Calculated properties

[PET-OMat-S (machine-learned potential)] Co2PdNi2 in I4/mmm: unit cell volume = 118.1 Å³, number of formula units Z = 2
[MEAM (force field)] MnFe2Ni3 in P2/m: unit cell volume = 69.40 Å³, number of atoms in the cell = 6
[DFT-PBEsol] PbBeGeO4 in Cc: unit cell volume (28 atoms) = 365.7 Å³, volume per atom = 13.06 Å³
[PET-OMat-S (machine-learned potential)] Zr2Cu3Si in R-3m: unit cell volume (hexagonal axes) = 272.6 Å³, number of formula units Z = 3
[DFT-r2SCAN] BaSrInTaO6 in I-4: unit cell volume (Z = 2) = 277.8 Å³
[GFN1-xTB (tight binding)] tungstenite (tungsten disulfide) in P63/mmc (remark: doubtful: it relaxed to a cell whose proportions differ from the given one's by over 8%): unit cell volume (6 atoms) = 102.5 Å³, volume per atom = 17.08 Å³
[DFT-r2SCAN] Au3Cd4 in Immm: unit cell volume (14 atoms) = 270.1 Å³
[DFT-PBEsol] Na2HgBr4 in Cmmm: unit cell volume (Z = 2) = 410.8 Å³
[DFT-r2SCAN] CsRuIr2As3 in P21/m: unit cell volume = 348.6 Å³, number of formula units Z = 2
[DFT-r2SCAN] YCuGeH in P-3m1: unit cell volume (8 atoms) = 117.8 Å³
[rVV10] C4F12P2 in P-1: unit cell volume = 239.2 Å³, number of atoms in the cell = 18
[DFT-r2SCAN] Hf2Ta3NbC4 in C2: unit cell volume = 274.7 Å³, number of atoms in the cell = 20